Calculated properties

Task: estimate the HSE06 result for KNaLiBr3 (P21/m).
Answer: computed least direct gap 5.54 eV, computed band gap with spin-orbit coupling 5.40 eV and computed least direct gap with spin-orbit coupling 5.40 eV

Q: What does HSEsol give for Ta₂O₃Cl₃ (Amm2, no. 38)?
A: The computed least direct gap is 1.55 eV and the density is 4.44 g/cm³.

Task: estimate the HSE06 result for Cs₂LiScI₆ (P3̄m1, no. 164).
Answer: computed least direct gap 3.27 eV, computed band gap with spin-orbit coupling 3.14 eV and computed least direct gap with spin-orbit coupling 3.14 eV

Q: What does HSE06 give for LiCaAs (Pnma, no. 62)?
A: The computed least direct gap is 1.84 eV.

Q: What does r2SCAN give for Cu₂CdSiTe₂S₂ (C2, no. 5)?
A: The computed least direct gap is 0.98 eV and the computed band gap with spin-orbit coupling is 0.94 eV.

Task: estimate the HSE06 result for Bi₃TiSbO₉ (P2₁, no. 4).
Answer: computed least direct gap 4.42 eV, computed band gap with spin-orbit coupling 3.81 eV and computed least direct gap with spin-orbit coupling 3.99 eV

Task: estimate the HSE06 result for TlCu₂OsCl₈ (P1̄, no. 2).
Answer: computed least direct gap 0.67 eV

Task: estimate the HSE06 result for ZnPt₂O₅ (C2/m, no. 12).
Answer: computed least direct gap 2.59 eV, density 8.54 g/cm³ and energy above competing phases 46 meV/atom

Q: What does r2SCAN+U give for FeIn₂TiO₆ (P1, no. 1)?
A: The computed least direct gap is 1.40 eV.

Q: What does r2SCAN+rVV10 give for C4H4N2NiO10V4 (Cmcm)?
A: The computed least direct gap is 0.89 eV.

Task: estimate the HSE06 result for KUSiO5(OH) (P21).
Answer: computed least direct gap 4.21 eV, computed band gap with spin-orbit coupling 3.94 eV and computed least direct gap with spin-orbit coupling 3.94 eV

Task: estimate the HSE06 result for ADP (NH₆PO₄) (I4̄2d, no. 122).
Answer: computed least direct gap 7.64 eV
In the lab, NH6PO4 (I-42d) shows an optical gap of 6.8 eV (approximate one-photon absorption edge).

Task: estimate the HSE06 result for KBi(NO₃)Cl₃ (P2₁/c, no. 14).
Answer: computed least direct gap 4.79 eV, computed band gap with spin-orbit coupling 3.99 eV and computed least direct gap with spin-orbit coupling 3.99 eV

Task: estimate the r2SCAN+U result for LaTi₃O₇ (P2₁/m, no. 11).
Answer: computed least direct gap 0.77 eV

Q: What does HSE06 give for C4H6N2O6 (P-1)?
A: The computed least direct gap is 4.81 eV and the computed band gap with spin-orbit coupling is 4.74 eV.

Q: What does r2SCAN+rVV10 give for Ag₂BiAlSe₄ (Pmn2₁, no. 31)?
A: The computed least direct gap is 1.29 eV and the computed band gap with spin-orbit coupling is 0.85 eV.